Simulation summary

r2SCAN+rVV10 predicts that CaCO3(10-14) (R-3c) with a CrB(021) (Cmcm) overlayer has a shortest interatomic distance across the interface of 1.50 Å and an interfacial dipole of 1.44 eV.
r2SCAN+rVV10 gives Fd-3m LuIr2(111) on P63mc CdSe(0001)A a shortest interatomic distance across the interface of 2.68 Å.
r2SCAN+rVV10 predicts that CdSe(110) (F-43m) with a Ti2AlN(10-10) (P63/mmc) overlayer has a shortest interatomic distance across the interface of 2.43 Å and an interfacial dipole of -0.34 eV.
r2SCAN+rVV10 gives SrN2O6(100) (Pa-3) with an Ir3Si(001) (I4/mcm) overlayer a shortest interatomic distance across the interface of 1.62 Å and an interfacial dipole of -0.25 eV.